According to r2SCAN + SOC, electrons in marcasite-type FeSe2 (Pnnm) (remark: The undoped crystal's own electrons and holes change the coefficient by 10 μV/K or more up to 10¹⁸ per cm³ at 600 K and up to 10¹⁹ at 900 K, and the second set's often at heavier doping and lower temperature too. Those values hang on the gap, and on giving electrons and holes the same relaxation time. r2SCAN usually makes a gap too narrow) has a Seebeck coefficient at 300 K (doping 1e+18 per cm³) of -638 μV/K, a Seebeck coefficient at 300 K (doping 1e+19 per cm³) of -441 μV/K, a Seebeck coefficient at 300 K (doping 1e+20 per cm³) of -255 μV/K and a Seebeck coefficient at 300 K (doping 1e+21 per cm³) of -116 μV/K.

At the PBEsol level, CCsFO3Sr (P-6m2, no. 187) (+0.75% (11-20) biaxial strain) shows a lowest optical phonon at the zone centre (negative if imaginary) of 85.48 cm⁻¹, a mean electronic relative permittivity of 2.593 and a long-wavelength refractive index (mean over directions) of 1.610.